## C3S2Cl4 in P21/c
r2SCAN+rVV10 results
C 2p orbital occupancy per atom: 2.8
S 3p orbital occupancy per atom: 3.7
VBM-referenced center of mass of the occupied S 3p partial DOS: -4.35 eV
Cl 3p orbital occupancy per atom: 5.1
VBM-referenced center of mass of the occupied Cl 3p partial DOS: -2.75 eV